First-principles data

r2SCAN+U predicts that CuTa16Mo7O48 [P1, triclinic] has a unit cell volume of 858.2 Å³, a number of atoms in the cell of 72 and a volume per atom of 11.92 Å³. r2SCAN+U predicts that ZnCo(HPO3)2·5H2O [P-1] has a unit cell volume (Z = 2) of 535.1 Å³. GGA-PBE predicts that Mg9Er2Mn4Pb8 [Cm, monoclinic] has a unit cell volume of 1147 Å³ and a number of formula units Z of 2. vdW-DF-C09 predicts that ZnSiN2 (zinc silicon nitride) [R3m, rhombohedral] has a unit cell volume (hexagonal axes, Z = 3) of 126.7 Å³. GFN1-xTB (tight binding) gives W3MoS4Se4 [Pm, monoclinic] a unit cell volume of 216.1 Å³ and a number of atoms in the cell of 12. GGA-PBE predicts that antiperovskite Fe3ZnC has a unit cell volume (5 atoms) of 53.71 Å³ and a volume per atom of 10.74 Å³. vdW-DF-C09 predicts that 2H-niobium ditelluride [P63/mmc, hexagonal] has a unit cell volume of 159.6 Å³ and a number of formula units Z of 2. GGA-PBEsol predicts that CsYHgSe3 [Cmcm, orthorhombic] has a unit cell volume (Z = 4) of 730.5 Å³ and a volume per atom of 30.44 Å³.